Calculated properties

When Sr2PdSi3 (space group P6/mmm) is calculated with r²SCAN, the real relative permittivity (n² − k²) at 633 nm is 5.7 and the ε_2 at 633 nm is 8.9.
We ran r2SCAN+rVV10 on MgSn3Te4 (space group P4/mmm) and found that its real relative permittivity (n² − k²) at 633 nm is -13 and its ε_2 at 633 nm is 36.
When Pd3Se2 (space group Cmcm) is calculated with r²SCAN, the real relative permittivity (n² − k²) at 633 nm is -10 and the ε_2 at 633 nm is 12.
When Mg2Ir2Si3 (space group C2/m) is calculated with r²SCAN, the real relative permittivity (n² − k²) at 633 nm is -0.45 and the ε_2 at 633 nm is 12.
We ran r²SCAN on ScAu3Al (space group C2/m) and found that its real relative permittivity (n² − k²) at 633 nm is -1.8 and its ε_2 at 633 nm is 24.
We ran r2SCAN+rVV10 on La4IrTeS2 (space group P2/m) and found that its real relative permittivity (n² − k²) at 633 nm is 5.5 and its ε_2 at 633 nm is 3.7.
When Ca3Tl (space group Fm-3m) is calculated with r²SCAN, the real relative permittivity (n² − k²) at 633 nm is -12 and the ε_2 at 633 nm is 19.
When Hf4Pd (space group I4/mmm) is calculated with r²SCAN, the real relative permittivity (n² − k²) at 633 nm is -2.8 and the ε_2 at 633 nm is 19.
We ran r²SCAN on Sc3Ir7B2 (space group Cmmm) and found that its real relative permittivity (n² − k²) at 633 nm is 8.7 and its ε_2 at 633 nm is 22.
When BaCaGa2Si2 (space group P63/mmc) is calculated with r²SCAN, the real relative permittivity (n² − k²) at 633 nm is 14 and the ε_2 at 633 nm is 12.
When CoPt2 (space group P-3m1) is calculated with r²SCAN, the real relative permittivity (n² − k²) at 633 nm is -12 and the ε_2 at 633 nm is 25.
When TaNb6Pd (space group I4/mmm) is calculated with r²SCAN, the real relative permittivity (n² − k²) at 633 nm is -14 and the ε_2 at 633 nm is 29.